First-principles data

Task: estimate the LDA result for In3GaSbP3 [R3m].
Answer: unit cell volume (hexagonal axes, 24 atoms) 610.6 Å³

Q: What does LDA give for Sn3SiGe2 [#44]?
A: The unit cell volume (12 atoms) is 320.3 Å³ and the volume per atom is 26.69 Å³.

Q: What does r²SCAN give for WMo11 [#71]?
A: The unit-cell volume (24 atoms) is 377.3 Å³.

Task: estimate the HSE06 result for MoNi3 [#194].
Answer: cell volume (Z = 2) 91.79 Å³

Task: estimate the PET-OMat-S (machine-learned potential) result for V4Co5Pd [#8].
Answer: cell volume 481.2 Å³ and number of formula units Z 4

Q: What does MACE-MPA-0 (machine-learned potential) give for Bi2IrAlO6 [#123]?
A: The cell volume V (10 atoms) is 118.3 Å³ and the volume per atom is 11.83 Å³.

Task: estimate the LDA result for PbMg4SeTe4 [#160].
Answer: cell volume V (hexagonal axes) 1001 Å³ and number of formula units Z 3

Q: What does HSE06 give for Mg2CdTeO6 [R3]?
A: The cell volume (hexagonal axes) is 343.5 Å³ and the number of atoms in the cell is 30.